First-principles data

C1 Hf1 N3 Ti3 [P4/mmm, #123] by GFN1-xTB (tight binding) -> lowest optical phonon at the zone centre (negative if imaginary) 125.7 cm⁻¹
Ag2HgSiSeS3 [Cm] by HSE06 with spin-orbit coupling where it matters, at 300 K -> density-of-states mass of the holes in HSE06 2.23 mₑ
chalcopyrite MgGeAs<sub>2</sub> by PET-OMAD-S (machine-learned potential) (remark: without LO-TO splitting) -> highest zone-center phonon frequency 286 cm-1
Ag1 Ba1 O8 Se2 [P-1, #2] by DFT-HSE06 -> calculated band gap 2.3 eV
YVOSe2 [C2/m], at 600 K by DFT-r2SCAN -> lattice thermal conductivity (a) 1.6 W/(m K), lattice thermal conductivity (b) 2.1 W/(m K), lattice thermal conductivity (c) 1.3 W/(m K)
Ag2 Br1 I3(10-1) surface [P-1, #2] by r²SCAN+rVV10 -> surface energy 0.2 J/m2
Nd2 Rb3 Tb1 Te6 [C2/m, #12] by DFT-HSE06 (remark: 4f levels left out) -> calculated least direct gap 2.50 eV
NiAlSi [F-43m] by DFT-r2SCAN -> volume 14 Å³/atom
GaPAs (As fraction 0.509) [F-43m, #216], chemically disordered alloy by DFT-HSE06 -> calculated band gap with spin-orbit coupling 1.95 eV, calculated gap bowing 0.15 eV
Fr2 Ga2 O7 Sb2 [P-3m1, #164] by DFT-r2SCAN -> mean Bader basin volume (Fr) 38.1 Å³, mean Bader basin volume (Ga) 9.2 Å³, mean Bader basin volume (Sb) 27.9 Å³, mean Bader basin volume (O) 17.4 Å³
Ca1 Cd1 O8 Sn3 [Cm, #8] by MACE-MPA-0+D3(BJ) (machine-learned potential) (remark: without LO-TO splitting) -> highest zone-center phonon frequency 606 cm-1
Ga1 La1 Mg2 [Cmcm, #63] by DFT-r2SCAN -> permittivity at 633 nm (ε1) -8.6, permittivity at 633 nm (ε2) 26
CoMnV4O12 [P1], at 300 K by r²SCAN+U -> lattice thermal conductivity within one 100 nm grain (a) 3.1 W/(m K), lattice thermal conductivity within one 100 nm grain (b) 1.8 W/(m K), lattice thermal conductivity within one 100 nm grain (c) 1.8 W/(m K)
Ag1 Al1 Au1 [Amm2, #38] by SCAN -> density of states within about 0.4 eV of the Fermi level 0.231 states/eV per atom
PbSbO2Cl [Cmcm] by DFT-r2SCAN -> rms displacement at 298 K (Pb, a) 0.106 Å, rms displacement at 298 K (Pb, b) 0.107 Å, rms displacement at 298 K (Pb, c) 0.104 Å, rms displacement at 298 K (Sb, a) 0.094 Å, rms displacement at 298 K (Sb, b) 0.090 Å, rms displacement at 298 K (Sb, c) 0.078 Å
Ag2 Al1 In1 O4 [P-3m1, #164], positive charge carriers (holes) by HSE06 + spin-orbit coupling -> Seebeck coefficient at 600 K (doping 1e+18 per cm³) 827 μV/K, Seebeck coefficient at 600 K (doping 1e+19 per cm³) 629 μV/K, Seebeck coefficient at 600 K (doping 1e+20 per cm³) 430 μV/K, Seebeck coefficient at 600 K (doping 1e+21 per cm³) 230 μV/K
BaCaPBr [R3m] by DFT-PBEsol (remark: doubtful) -> hole mass (harmonic mean over directions) 0.797 m_e
Ni1 Sn1 Tm1 [Pnma, #62], 119Sn Mössbauer spectrum by DFT-r2SCAN -> isomer shift against CaSnO3 or SnO2 (Sn) 1.62 mm/s, quadrupole splitting (Sn) -0.89 mm/s, field gradient Vzz (Sn) 10.7 ×10²¹ V/m², field gradient's asymmetry (Sn) 0.08
HfMoGe [Pnma], +1.5% biaxial strain in the (100) plane by SevenNet-l3i5 (machine-learned potential) -> lowest optical phonon at the zone centre (negative if imaginary) 68.82 cm⁻¹
Ge2 O6 V1 [P2<sub>1</sub>/c, #14] by r²SCAN+U -> bulk over shear modulus 1.23, longitudinal sound speed 5.58 km/s, transverse sound speed 3.49 km/s, mean sound speed 3.84 km/s, Debye temperature 494 K, minimum lattice thermal conductivity 1.3 W/(m K)
Fm-3m Ir(100) on Cmc21 WP2(010), fit 3 by r²SCAN+rVV10 -> work of separation 3.80 J/m², shortest distance across 2.24 Å, contact potential 0.715 eV
Al1 Cu2 In1 Se4 [I-4, #82] by r²SCAN + spin-orbit coupling (remark: The undoped crystal's own electrons and holes change the coefficient by 10 μV/K or more up to 10¹⁸ per cm³ at 600 K and up to 10¹⁹ at 900 K, and the second set's often at heavier doping and lower temperature too. Those values, of which some even have their sign reversed, hang on the gap, and on giving electrons and holes the same relaxation time. r2SCAN usually makes a gap too narrow. HSE06 gives these bands a gap of 1.42 eV) -> undoped Seebeck coefficient (600 K) -425 μV/K, undoped Seebeck coefficient (900 K) -275 μV/K
B4 Pt6 Sr1 [P-3m1, #164] by DFT-r2SCAN -> nearest neighbours (B–B) 1.86 Å, nearest neighbours (Pt–B) 2.17 Å, nearest neighbours (Sr–Pt) 3.35 Å
C<sub>8</sub>H<sub>2</sub>Cu<sub>2</sub>N<sub>12</sub>O [C2/c, #15] by r²SCAN+rVV10 -> quadrupole coupling size (H) 0.265 MHz, highest NQR line (H) 0.205 MHz
Y3NbPd12 [P4/mmm] by DFT-r2SCAN -> permittivity at 633 nm (ε1) 7.1, permittivity at 633 nm (ε2) 27
Mn1 O8 Pa2 Pb1 [Cmmm, #65] by DFT-HSE06 -> calculated least direct gap 1.19 eV, calculated band gap with spin-orbit coupling 0.60 eV
largely disordered La<sub>3</sub>Y on an a-ZrO<sub>2</sub> substrate, with 7 interfacial O atoms per nm² by DFT-r2SCAN (remark: a learned potential made the glass) -> work function of the parted electrode 2.730 eV
Ca2 Co2 O5 [P2/c, #13] by r²SCAN+U -> effective density of valence states at 300 K 1.5e+19 per cm³, distance to the next valence band of its spin 0.08 eV, distance to the valence top of the other spin 0.11 eV
HfSe<sub>2.667</sub>S<sub>0.333</sub> [P2<sub>1</sub>/m, #11], chemically disordered alloy by DFT-HSE06 -> calculated band gap with spin-orbit coupling 1.01 eV, calculated least direct gap 1.46 eV, calculated gap bowing 0.41 eV
Immm V3B4(001) on I4/mcm W2B(101), fit 2 by r²SCAN+rVV10 -> work of separation 5.17 J/m², shortest distance across 1.91 Å, contact potential -0.362 eV
Hg1 Pr2 Si2 [P4/mbm, #127] by DFT-r2SCAN -> density 7.42 g/cm³, energy above competing phases 38 meV/atom, states at Fermi level 0.38 per eV per atom
Al3 As1 P2 [Imm2, #44], biaxially strained by +0.5% in the (100) plane by mBEEF -> volume 21 Å³/atom